Simulation summary

| formula | symmetry | functional | remark | total spin moment [μB per formula unit] |
|---|---|---|---|---|
| TaPt5Be | P4/mmm | DFT (r2SCAN) | - | 0.00 |
| Hg2TiI6 | R-3, #148 | vdW-DF3-opt2 | - | 0.00 |
| DyAu2Al2 | P4/nmm, #129 | DFT (r2SCAN) | 4f moments left out | 0.00 |
| Cu3MgFe4O12 | Im-3, #204 | r²SCAN+U | - | 0.00 |
| La2CuPtO6 | P21/m, #11 | DFT (r2SCAN) | - | 0.00 |
| Sr2Al3Si | Pmm2, #25 | DFT (r2SCAN) | - | 0.00 |
| La2NSeF | P3m1 | DFT (r2SCAN) | - | 0.00 |
| Ti4FeZn | P4/mmm | DFT (r2SCAN) | - | 0.00 |
| Ti3NbC2N2 | R-3m, #166 | DFT (r2SCAN) | - | 0.00 |
| IrVTe4 | Cm, #8 | r²SCAN+rVV10 | - | 0.00 |
| Ag2HgSiO4 | Fmm2, #42 | DFT (r2SCAN) | - | 0.00 |
| BaSrCaFeO5 | Imm2 | optB86b-vdW+U | another spin order may be lower | 4.00 |
| Ru2Cr4O11 | C2/m, #12 | PBE+U | another spin order may be lower | 9.67 |
| Ba2NiSeO6 | Fm-3m, #225 | DFT (r2SCAN) | - | 0.00 |
| Ni3Mo2N4 | C2/m, #12 | DFT (r2SCAN) | - | 0.00 |
| CaBiMn2O6 | Pmn21 | r²SCAN+U | - | 7.0 |
| RuFe2Co | P4/mmm, #123 | DFT (PBE) | another spin order may be lower | 8.06 |
| Zr3Cu4Ge4 | Immm | DFT (r2SCAN) | - | 0.00 |
| MgPdBi | F-43m, #216 | r²SCAN+rVV10 | - | 0.00 |
| CeCu2Sn2 | I4/mmm, #139 | DFT (r2SCAN) | another spin order may be lower | 1.02 |
| RbYZnTe3 | Cmcm, #63 | DFT (PBE) | - | 0.00 |
| NbFePd4 | Pmmm, #47 | DFT (r2SCAN) | - | 0.00 |
| Cu6MnO8 | Fm-3m, #225 | DFT (PBEsol) | - | 2.10 |
| YbCo2O4 | P2/m | DFT (r2SCAN) | 4f moments left out | 0.00 |